When Na$_{2}$CuVO$_{4}$ in Pmn2$_{1}$, #31 is calculated with r2SCAN, harmonic, at constant volume, the harmonic heat capacity C$_{V}$ at 298 K (r2SCAN) is 158.4 J/(mol K). When CaPdIn2 in Cmcm (element: In) is calculated with r2SCAN, harmonic, at constant volume, the harmonic heat capacity C$_{V}$ at 298 K (r2SCAN) is 96.8 J/(mol K). We ran r2SCAN, harmonic, at constant volume on TlBaMg3V3O12 in C2/c and found that its harmonic heat capacity C$_{V}$ at 298 K (r2SCAN) is 376 J/(mol K). We ran r2SCAN, harmonic, at constant volume on Ba5Hf12N18 in P-31m and found that its harmonic heat capacity C$_{V}$ at 298 K (r2SCAN) is 700 J/(mol K). When Pd$_{5}$InAl$_{2}$ in Cmmm, #65 is calculated with r2SCAN, harmonic, at constant volume, the harmonic heat capacity C$_{V}$ at 298 K (r2SCAN) is 188.8 J/(mol K). We ran r2SCAN, harmonic, at constant volume on Sr$_{2}$AlSiO$_{6}$ in Fm-3m, #225 and found that its harmonic heat capacity C$_{V}$ at 298 K (r2SCAN) is 187 J/(mol K). We ran r2SCAN, harmonic, at constant volume on Ti$_{5}$B$_{4}$C$_{3}$ in P-3m1, #164 and found that its harmonic heat capacity C$_{V}$ at 298 K (r2SCAN) is 188 J/(mol K). When Cu$_{3}$SeBr$_{2}$ in Imm2, #44 is calculated with r2SCAN, harmonic, at constant volume, the harmonic heat capacity C$_{V}$ at 298 K (r2SCAN) is 144.0 J/(mol K). When SrCu2SiTe4 in I-42m (element: Cu) is calculated with r2SCAN+rVV10, harmonic, at constant volume, the harmonic heat capacity C$_{V}$ at 298 K (r2SCAN) is 190.4 J/(mol K).